First-principles data

* cubic RuWMo2 (No. 225): PBE volume of the conventional unit cell (Z = 4) 247.7 Å³
* LiLaSb2O7 (I-4m2): PET-OMAD-S (machine-learned potential) unit cell volume 304.2 Å³, number of formula units Z 2
* rhombohedral La2RuAlO6 (No. 148): PET-OMat-S (machine-learned potential) cell volume (hexagonal axes) 356.9 Å³, number of atoms in the cell 30
* tetragonal Ti2PtAu (No. 123): PBEsol volume of the unit cell 62.63 Å³, number of atoms in the cell 4
* cubic MgIr2In (No. 225): r²SCAN+rVV10 cell volume V (Z = 4) 249.1 Å³
* monoclinic BaSrPH (No. 14): r²SCAN+rVV10 conventional cell volume (Z = 4) 418.2 Å³
* orthorhombic NbWB (No. 63): r²SCAN+SOC volume of the conventional unit cell (Z = 4) 155.0 Å³, volume per atom 12.91 Å³
* monoclinic CaScAuSe3 (No. 11): PBEsol volume of the conventional unit cell (Z = 2) 262.1 Å³, volume per atom 21.84 Å³
* Si53As (F-43m): HSE06 unit cell volume (Z = 4) 4346 Å³
* cubic TiPdNiGa (No. 216): PBEsol unit cell volume 216.9 Å³, number of formula units Z 4
* monoclinic Cs3Bi2 (No. 15): PBE unit cell volume (20 atoms) 1073 Å³
* monoclinic ZrTiN2 (No. 8): r2SCAN volume of the conventional unit cell 262.4 Å³, number of atoms in the cell 24